First-principles data

compound & space group & system & method & remark & result & experimental value \\
\hline
MgZnSe2 & R-3m & - & DFT-PBEsol & doubtful & ⟨ε_∞⟩ 9.153; isotropically averaged refractive index n(λ → ∞) 3.025 & - \\
CaCP2 & R-3m & - & DFT-PBEsol & doubtful & ⟨ε_∞⟩ 9.455; isotropically averaged refractive index n(λ → ∞) 3.075 & - \\
Hg2ZnTe3 & C2 & - & DFT-PBE & doubtful & ⟨ε_∞⟩ 13.17; isotropically averaged refractive index n(λ → ∞) 3.629 & - \\
rutile titanium dioxide & P42/mnm & uniaxial strain ε = +2% along [100] & DFT-PBEsol & - & ⟨ε_∞⟩ 7.941; isotropically averaged refractive index n(λ → ∞) 2.818 & unstrained TiO2 (rutile, P42/mnm): electronic permittivity = 7.37 (weighted mean over directions), refractive index = 2.903 (at 589 nm, higher of two principal indices) \\
GaBP2 & P3m1 & - & DFT-PBEsol & doubtful & ⟨ε_∞⟩ 10.50; isotropically averaged refractive index n(λ → ∞) 3.241 & - \\
ScInN2 & P4/mmm & - & DFT-PBEsol & doubtful & ⟨ε_∞⟩ 11.28; Tr(κ_L)/3 at 300 K 16.29 W/(m·K); κ_lat ⊥ c at 300 K 17.27 W/(m·K); c-axis phonon thermal conductivity κ_ph at T = 300 K 14.35 W/(m·K); average lattice thermal conductivity of the isotopically pure crystal at 300 K 16.31 W/(m·K); isotropically averaged refractive index n(λ → ∞) 3.358 & - \\
geikielite (magnesium titanate) & R-3 & - & DFT-PBEsol & - & ⟨ε_∞⟩ 4.744; isotropically averaged refractive index n(λ → ∞) 2.178; Δn (n_e − n_o) -0.301 & refractive index = 2.19 (geikielite (hexagonal), mean index) \\
Ba2CaMoO6 & Fm-3m & - & DFT-PBEsol & - & ⟨ε_∞⟩ 4.894; isotropically averaged refractive index n(λ → ∞) 2.212; Δn (n_e − n_o) 0.000 & - \\